First-principles data

r2SCAN predicts that a nearest-neighbor Mg_{Hf}–Li_{i} pair in monoclinic HfO2 (remark: at or just beyond a band edge in HSE06) has a transition level above valence band (-1/-2) of 4.94 eV.
HSE06 predicts that the H_{i} defect in Sr3AlSb3 (Cmce) has a transition level above valence band (+1/-1) of 0.74 eV and a transition level below conduction band (+1/-1) of 0.28 eV.